Calculated properties

Ti-Zn-Ga compound TiZnGa (P6_3/mmc, #194); PBEsol; volume: 14.8 Å³/atom